First-principles data

Within r²SCAN, InZrHf2B (No. 123) is found to have an absolute value of eQV_zz/h at the zirconium nucleus of 107 MHz, a frequency of the uppermost Zr NQR line of 32.0 MHz, an electric field gradient Vzz at In of 1.03 ×10²¹ V/m², a quadrupole asymmetry parameter for indium of 0.00, an absolute value of eQV_zz/h at the indium nucleus of 19.3 MHz and a frequency of the uppermost In NQR line of 3.22 MHz.

Within r²SCAN, VSb (No. 62) is found to have an absolute value of eQV_zz/h at the antimony nucleus of 209 MHz and a frequency of the uppermost Sb NQR line of 56.1 MHz.

Within r²SCAN, VNa2As2 (No. 72) is found to have an absolute value of eQV_zz/h at the vanadium nucleus of 3.74 MHz, a frequency of the uppermost V NQR line of 0.795 MHz, an electric field gradient Vzz at As of 15.5 ×10²¹ V/m², a quadrupole asymmetry parameter for arsenic of 0.35, an absolute value of eQV_zz/h at the arsenic nucleus of 117 MHz and a frequency of the uppermost As NQR line of 59.6 MHz.

Within r2SCAN+rVV10, C13H17ClN2O (No. 2) is found to have an absolute value of eQV_zz/h at the chlorine nucleus of 7.13 MHz and a frequency of the uppermost Cl NQR line of 3.64 MHz.

Within r2SCAN+U, MnLaTeO6 (No. 15) is found to have an absolute value of eQV_zz/h at the manganese nucleus of 39.0 MHz, a frequency of the uppermost Mn NQR line of 11.3 MHz, an electric field gradient Vzz at Te of 6.04 ×10²¹ V/m² and a quadrupole asymmetry parameter for tellurium of 0.19.

La2LuS3 (P-3m1) was studied in r²SCAN, where its absolute value of eQV_zz/h at the lutetium nucleus equals 182 MHz and its frequency of the uppermost Lu NQR line equals 39.0 MHz.

Ca2LiNaCl6 (No. 146) was studied in r2SCAN+rVV10, where its absolute value of eQV_zz/h at the lithium nucleus equals 0.0086 MHz and its frequency of the uppermost Li NQR line equals 0.0043 MHz.

Within r2SCAN+U, MnCu3Li4O8 (No. 166) is found to have an absolute value of eQV_zz/h at the manganese nucleus of 1.04 MHz and a frequency of the uppermost Mn NQR line of 0.313 MHz.

Within r2SCAN+rVV10, SrBaK2I6 (No. 146) is found to have an absolute value of eQV_zz/h at the strontium nucleus of 2.71 MHz and a frequency of the uppermost Sr NQR line of 0.451 MHz.

Within r²SCAN, MgRuGa5 (P4/mmm) is found to have an absolute value of eQV_zz/h at the ruthenium nucleus of 58.1 MHz and a frequency of the uppermost Ru NQR line of 17.4 MHz.

NiHf2As (No. 11) was studied in r²SCAN, where its absolute value of eQV_zz/h at the arsenic nucleus equals 15.5 MHz and its frequency of the uppermost As NQR line equals 7.74 MHz.

Within r²SCAN, RhCdIO6 (No. 163) is found to have an absolute value of eQV_zz/h at the iodine nucleus of 116 MHz, a frequency of the uppermost I NQR line of 34.8 MHz, an electric field gradient Vzz at O of -13.8 ×10²¹ V/m², a quadrupole asymmetry parameter for oxygen of 0.86, an absolute value of eQV_zz/h at the oxygen nucleus of 8.52 MHz and a frequency of the uppermost O NQR line of 2.31 MHz.

MgCu2SbSe4 (No. 121) was studied in r2SCAN+rVV10, where its absolute value of eQV_zz/h at the magnesium nucleus equals 2.29 MHz, its frequency of the uppermost Mg NQR line equals 0.686 MHz, its electric field gradient Vzz at Sb equals 2.53 ×10²¹ V/m², its quadrupole asymmetry parameter for antimony equals 0.00, its absolute value of eQV_zz/h at the antimony nucleus equals 33.3 MHz and its frequency of the uppermost Sb NQR line equals 9.98 MHz.

Within r²SCAN, MoMg2CaN4 (No. 31) is found to have an absolute value of eQV_zz/h at the magnesium nucleus of 3.12 MHz, a frequency of the uppermost Mg NQR line of 0.919 MHz, an electric field gradient Vzz at Mo of 5.20 ×10²¹ V/m², a quadrupole asymmetry parameter for molybdenum of 0.96, an absolute value of eQV_zz/h at the molybdenum nucleus of 2.77 MHz and a frequency of the uppermost Mo NQR line of 0.737 MHz.

Within r²SCAN, Al3IrMg3Si2 (No. 189) is found to have an absolute value of eQV_zz/h at the aluminum nucleus of 4.81 MHz and a frequency of the uppermost Al NQR line of 1.40 MHz.

AlPt6Ge (No. 121) was studied in r²SCAN, where its absolute value of eQV_zz/h at the germanium nucleus equals 32.1 MHz and its frequency of the uppermost Ge NQR line equals 5.36 MHz.